Simulation summary

crystal & space group & method & remark & result \\
\hline
Sc₅RuN₆ & P3̄m1 & DFT (PBEsol) & - & volume of the unit cell 129.1 Å³; number of atoms in the cell 12 \\
InAl₃As₂Sb₂ & Cm & r2SCAN meta-GGA & - & volume of the unit cell (16 atoms) 438.1 Å³ \\
tetragonal SrC2 & I4/mmm & TPSS & - & volume of the unit cell 115.3 Å³; number of atoms in the cell 6 \\
Ga₂AlAsP₄ & Amm2 & DFT (PBEsol) & - & volume of the unit cell (Z = 2) 330.7 Å³ \\
Sr₃Ca₅N₄F₄ & Cm & DFT (PBEsol) & - & volume of the unit cell 529.5 Å³; number of formula units Z 2 \\
ZrVGe₂ & Cmmm & r2SCAN meta-GGA & - & volume of the unit cell 801.6 Å³; number of atoms in the cell 48 \\
Cs4AuI2Cl & P2/m & PBEsol+D3 & - & volume of the unit cell 386.2 Å³; number of atoms in the cell 8 \\
Hf₃Se₅Te & P3m1 & rVV10 & - & volume of the unit cell 240.0 Å³; number of formula units Z 1 \\
chalcopyrite CuBSe2 & I-42d & DFT (PBEsol) & - & volume of the unit cell (Z = 4) 266.1 Å³ \\
Rb₂TaCl₆ & Fm3̄m & DFT-LDA & - & volume of the unit cell 892.5 Å³; number of formula units Z 4 \\
β-Cu2V2O7 & C2/c & r2SCAN meta-GGA & - & volume of the unit cell 584.8 Å³; number of formula units Z 4 \\
Ni₆InGaN & P4/nmm & DFT (PBEsol) & - & volume of the unit cell 200.8 Å³; number of formula units Z 2 \\
Ni3Sn & Fm-3m & DFT (PBE) & - & volume of the unit cell 209.3 Å³; number of formula units Z 4; volume per atom 13.08 Å³ \\
NaSbTe₂ & R3̄m & HSE06+D3 & - & volume of the unit cell (hexagonal axes, 12 atoms) 349.7 Å³ \\
SrCu₂Te₂ & I4/mmm & HSE06 hybrid DFT & - & volume of the unit cell 249.1 Å³; number of formula units Z 2 \\
Ni₃Rh₂ & Immm & OFR2 & - & volume of the unit cell 119.0 Å³; number of formula units Z 2 \\
Se & P3₁21 & DFT (PBE) & doubtful: it relaxed to a cell whose proportions differ from the given one's by over 8% & volume of the unit cell (3 atoms) 88.57 Å³ \\
MoC & Cmcm & PET-MAD-S 1.6 (machine-learned potential) & - & volume of the unit cell (8 atoms) 90.65 Å³; volume per atom 11.33 Å³ \\
AsSCl & P3m1 & PBEsol+D3 & - & volume of the unit cell (Z = 1) 63.39 Å³ \\
Bi4Sb4Te3Se3 & Cm & PET-OMAD-S+D3(BJ) (machine-learned potential) & - & volume of the unit cell (28 atoms) 804.7 Å³ \\
US₄Cl & P1̄ & r2SCAN+rVV10 & - & volume of the unit cell 140.5 Å³; number of atoms in the cell 6 \\
Co₃AuO₆ & P2₁/c & r2SCAN+U & - & volume of the unit cell 203.8 Å³; number of formula units Z 2 \\
LiYVO4 & Pbcm & r2SCAN+U & - & volume of the unit cell (Z = 4) 308.3 Å³ \\
fcc Pt & - & PET-OMat-S (machine-learned potential) & - & volume of the unit cell 62.51 Å³; number of atoms in the cell 4 \\
Hf₃RhFe₂Al₃ & P6̄2m & r2SCAN+rVV10 & - & volume of the unit cell (Z = 1) 140.7 Å³; volume per atom 15.63 Å³ \\
CdZn₂SSe₂ & P3m1 & r2SCAN meta-GGA & - & volume of the unit cell (Z = 1) 141.5 Å³; volume per atom 23.58 Å³ \\
YScNb2O8 & P2 & DFT (PBEsol) & doubtful & volume of the unit cell 138.9 Å³; number of atoms in the cell 12 \\
TaCo₈ & I4/mmm & EAM (force field) & - & volume of the unit cell 211.8 Å³; number of formula units Z 2 \\
SrIrZnGa & R3m & r2SCAN meta-GGA & - & volume of the unit cell (hexagonal axes) 267.8 Å³; number of atoms in the cell 12 \\
Cs₂SnZn₂Te₄ & C2/m & PET-MAD-S 1.6 (machine-learned potential) & - & volume of the unit cell 651.6 Å³; number of formula units Z 2 \\
Cu2CdSnSe4 & Fmm2 & r2SCAN-L & - & volume of the unit cell (32 atoms) 797.0 Å³ \\
Sc₂Au₂In & P4/mbm & r2SCAN meta-GGA & - & volume of the unit cell (Z = 2) 202.3 Å³ \\